{"compound": "orthorhombic GaScSi", "space_group": "Cmcm, #63", "method": "r²SCAN", "DOS at the Fermi level [per eV per atom]": 0.49}
{"compound": "orthorhombic CuSr2Ba", "space_group": "Pnna, #52", "method": "r²SCAN", "DOS at the Fermi level [per eV per atom]": 0.96}